DFT results

MACE-MPA-0 (machine-learned potential) gives LaAu2AgZn2 (No. 164) a lowest zone-center optical phonon frequency (negative if imaginary) of 52.01 1/cm.